Calculated properties

At the DFT-r2SCAN level, orthorhombic Ca2PO4Cl (space group Pbcm, orthorhombic) shows a Froehlich coupling parameter of the electron polaron of 2.96, a conduction-band polaron binding energy of 160 meV, an effective mass of the electron polaron of 1.0 m_0, a hole Fröhlich coupling constant of 6.45 and a mean longitudinal optical phonon energy of 52 meV.
According to DFT-r2SCAN, tetragonal TiMgCu2S4 (space group I-42m, tetragonal) has a Froehlich coupling parameter of the electron polaron of 0.478, a conduction-band polaron binding energy of 22 meV, an effective mass of the electron polaron of 0.93 m_0, a hole Fröhlich coupling constant of 0.599, a polaron binding energy E_p (holes) of 27 meV and a hole-polaron mass m_pol of 1.9 m_0.
According to DFT-r2SCAN, hexagonal Ca3BO3As (space group P6_3/mmc, hexagonal) has a Froehlich coupling parameter of the electron polaron of 1.33, a conduction-band polaron binding energy of 59 meV, an effective mass of the electron polaron of 0.38 m_0, a hole Fröhlich coupling constant of 3.13, a polaron binding energy E_p (holes) of 143 meV and a hole-polaron mass m_pol of 4.8 m_0.
At the r2SCAN+rVV10 and r2SCAN level, trigonal Pd3P2S8 (space group P-3m1, trigonal) shows a Froehlich coupling parameter of the electron polaron of 0.329, a conduction-band polaron binding energy of 15 meV, an effective mass of the electron polaron of 1.2 m_0, a hole Fröhlich coupling constant of 0.399, a polaron binding energy E_p (holes) of 18 meV and a hole-polaron mass m_pol of 1.8 m_0.
At the DFT-r2SCAN level, BaZnPF (space group P4/nmm) shows a Froehlich coupling parameter of the electron polaron of 1.10, a conduction-band polaron binding energy of 41 meV, an effective mass of the electron polaron of 0.32 m_0 and a mean longitudinal optical phonon energy of 37 meV.
At the DFT-r2SCAN level, orthorhombic ThCuKS3 (space group Cmcm, orthorhombic) shows a Froehlich coupling parameter of the electron polaron of 2.40, a conduction-band polaron binding energy of 76 meV, an effective mass of the electron polaron of 1.7 m_0, a hole Fröhlich coupling constant of 3.14 and a polaron binding energy E_p (holes) of 98 meV.
At the DFT-r2SCAN level, orthorhombic GaInZnO4 (space group Cmcm, orthorhombic) shows a Froehlich coupling parameter of the electron polaron of 1.23, a conduction-band polaron binding energy of 70 meV, an effective mass of the electron polaron of 0.27 m_0, a hole Fröhlich coupling constant of 4.03, a polaron binding energy E_p (holes) of 252 meV and a mean longitudinal optical phonon energy of 56 meV.
At the r2SCAN+rVV10 and r2SCAN level, rhombohedral InYSe2 (space group R-3m, rhombohedral) shows a Froehlich coupling parameter of the electron polaron of 2.34, a conduction-band polaron binding energy of 47 meV, a hole Fröhlich coupling constant of 1.11, a polaron binding energy E_p (holes) of 22 meV, a hole-polaron mass m_pol of 0.27 m_0 and a mean longitudinal optical phonon energy of 19 meV.
At the r2SCAN+rVV10 and r2SCAN level, orthorhombic In2SrSe2S2 (space group Cccm, orthorhombic) shows a Froehlich coupling parameter of the electron polaron of 0.924, a conduction-band polaron binding energy of 26 meV, an effective mass of the electron polaron of 0.30 m_0, a hole Fröhlich coupling constant of 1.70, a polaron binding energy E_p (holes) of 50 meV and a hole-polaron mass m_pol of 1.2 m_0.
At the DFT-r2SCAN level, monoclinic Th2NaK3O6 (space group C2/c, monoclinic) shows a Froehlich coupling parameter of the electron polaron of 2.57, a conduction-band polaron binding energy of 152 meV, an effective mass of the electron polaron of 0.82 m_0, a hole Fröhlich coupling constant of 9.12 and a mean longitudinal optical phonon energy of 57 meV.
At the DFT-r2SCAN level, tetragonal AgRbO (space group I4/mmm, tetragonal) shows a Froehlich coupling parameter of the electron polaron of 2.45, a conduction-band polaron binding energy of 62 meV, an effective mass of the electron polaron of 1.0 m_0 and a mean longitudinal optical phonon energy of 25 meV.
At the DFT-r2SCAN level, monoclinic Tb5O10Se2Cl3 (space group C2/m, monoclinic) shows a Froehlich coupling parameter of the electron polaron of 5.52 and a mean longitudinal optical phonon energy of 38 meV.
At the DFT-r2SCAN level, monoclinic SmRbP4O12 (space group C2/c, monoclinic) shows a Froehlich coupling parameter of the electron polaron of 3.31, a conduction-band polaron binding energy of 164 meV, an effective mass of the electron polaron of 1.0 m_0 and a mean longitudinal optical phonon energy of 47 meV.
According to DFT-r2SCAN, monoclinic YKP4O12 (space group P2_1, monoclinic) has a Froehlich coupling parameter of the electron polaron of 2.90, a conduction-band polaron binding energy of 180 meV, an effective mass of the electron polaron of 1.0 m_0, a hole Fröhlich coupling constant of 8.65 and a mean longitudinal optical phonon energy of 59 meV.
According to DFT-r2SCAN, orthorhombic Y3Ba2Si2O8F5 (space group Pba2, orthorhombic) has a Froehlich coupling parameter of the electron polaron of 3.33, a conduction-band polaron binding energy of 175 meV, an effective mass of the electron polaron of 1.2 m_0 and a mean longitudinal optical phonon energy of 50 meV.
According to r2SCAN+rVV10 and r2SCAN, hexagonal ZnKAs (space group P-6m2, hexagonal) has a Froehlich coupling parameter of the electron polaron of 0.326, a conduction-band polaron binding energy of 7.5 meV, an effective mass of the electron polaron of 0.092 m_0, a hole Fröhlich coupling constant of 0.713 and a polaron binding energy E_p (holes) of 16 meV.
According to DFT-r2SCAN, tetragonal Cu2CaSiSe4 (space group I-42m, tetragonal) has a Froehlich coupling parameter of the electron polaron of 0.461, a conduction-band polaron binding energy of 12 meV, an effective mass of the electron polaron of 0.20 m_0, a hole Fröhlich coupling constant of 0.929, a polaron binding energy E_p (holes) of 25 meV and a hole-polaron mass m_pol of 0.89 m_0.
According to DFT-r2SCAN, Bi6Cr2O15 (space group Ccc2) has a Froehlich coupling parameter of the electron polaron of 5.87 and a mean longitudinal optical phonon energy of 39 meV.
According to DFT-r2SCAN, tetragonal V2InYO8 (space group I-4m2, tetragonal) has a Froehlich coupling parameter of the electron polaron of 3.71, a conduction-band polaron binding energy of 235 meV, an effective mass of the electron polaron of 5.2 m_0, a hole Fröhlich coupling constant of 5.37, a polaron binding energy E_p (holes) of 346 meV and a mean longitudinal optical phonon energy of 60 meV.
At the r2SCAN+rVV10 and r2SCAN level, triclinic ScNH3Br3 (space group P-1, triclinic) shows a Froehlich coupling parameter of the electron polaron of 5.32, a conduction-band polaron binding energy of 175 meV, a hole Fröhlich coupling constant of 3.84, a polaron binding energy E_p (holes) of 123 meV and a mean longitudinal optical phonon energy of 30 meV.
At the DFT-r2SCAN level, herderite (CaBePO4F) shows a Froehlich coupling parameter of the electron polaron of 2.84, a conduction-band polaron binding energy of 209 meV, an effective mass of the electron polaron of 1.1 m_0, a hole Fröhlich coupling constant of 11.0 and a mean longitudinal optical phonon energy of 71 meV.
At the r2SCAN+rVV10 and r2SCAN level, monoclinic Be2MgTe3 (space group Cc, monoclinic) shows a Froehlich coupling parameter of the electron polaron of 0.401, a conduction-band polaron binding energy of 19 meV, an effective mass of the electron polaron of 0.39 m_0, a hole Fröhlich coupling constant of 0.506, a polaron binding energy E_p (holes) of 24 meV and a mean longitudinal optical phonon energy of 47 meV.
According to DFT-r2SCAN, Ba2Cu3VS6 (space group C2/c) has a Froehlich coupling parameter of the electron polaron of 3.48, a conduction-band polaron binding energy of 63 meV, an effective mass of the electron polaron of 6.3 m_0, a hole Fröhlich coupling constant of 2.61, a polaron binding energy E_p (holes) of 46 meV and a hole-polaron mass m_pol of 2.3 m_0.
At the r2SCAN+rVV10 and r2SCAN level, orthorhombic TbCsSiS4 (space group P2_12_12_1, orthorhombic) shows a Froehlich coupling parameter of the electron polaron of 4.38, a conduction-band polaron binding energy of 115 meV and a mean longitudinal optical phonon energy of 25 meV.
At the r2SCAN+rVV10 and r2SCAN level, orthorhombic BiSbS3 (space group Pnma, orthorhombic) shows a Froehlich coupling parameter of the electron polaron of 0.949, a conduction-band polaron binding energy of 25 meV, an effective mass of the electron polaron of 0.38 m_0, a hole Fröhlich coupling constant of 2.14, a polaron binding energy E_p (holes) of 57 meV and a hole-polaron mass m_pol of 2.6 m_0.